First-principles data

Ni2YSi2 [#139] (+1% biaxial strain in the (110) plane) was studied in DFT-PBEsol, where its lowest zone-centre optic mode frequency (negative when imaginary) equals 135.2 1/cm.
Within DFT (LDA), GaIn4Sb5 [#82] is found to have a lowest zone-centre optic mode frequency (negative when imaginary) of 51.74 1/cm.
WNb2Zr3N6 [#156] was studied in MACE-MPA-0 (machine-learned potential), where its lowest zone-centre optic mode frequency (negative when imaginary) equals 64.23 1/cm.
Within PET-OMat-S (machine-learned potential), RuSrBa2O6 [#87] (remark: not the ground state) is found to have a lowest zone-centre optic mode frequency (negative when imaginary) of 26.57 1/cm.
SnGaIrCa [#36] was studied in DFT-PBEsol, where its lowest zone-centre optic mode frequency (negative when imaginary) equals 80.23 1/cm.
AuRbS [#63] was studied in DFT-r2SCAN, where its lowest zone-centre optic mode frequency (negative when imaginary) equals 34.43 1/cm, its average κ_L at room temperature equals 0.937 W/(m K) and its direction-averaged lattice contribution to the thermal conductivity at room temperature with every element isotopically pure equals 0.940 W/(m K).
AgCd2Fe [#123] (+3% biaxial strain in the (001) plane) was studied in DFT-r2SCAN (remark: doubtful: the differences between the cells may be largely numerical noise or rounding), where its lowest zone-centre optic mode frequency (negative when imaginary) equals 81.62 1/cm.
GaAlIn2P2Sb2 [#8] (-0.8% biaxial strain in the (010) plane) was studied in PET-MAD-S 1.6 (machine-learned potential), where its lowest zone-centre optic mode frequency (negative when imaginary) equals 44.14 1/cm.